DFT results

HSE06 hybrid DFT gives the Li4ZnN2(11-20) surface (R-3m) (film thickness 9.0 Å) an E_vac − E_VBM of 4.5 eV. r2SCAN+U predicts that MgMn2(PO4)2 (P-1) has an electron effective mass of 0.52 m₀. HSE06 hybrid DFT gives the (100) surface of ZnO (I4/m) (8.2 Å film) an average nearest-neighbor distance of 1.906 angstrom, a film thickness t from the outermost nuclear positions of 7.370 angstrom and a minimum nearest-neighbour distance of 1.884 angstrom. PET-MAD-S 1.6 (machine-learned potential) gives Sc3Ti3P2As3Sb (Cm) a mean atomic volume of 19 Å³/atom.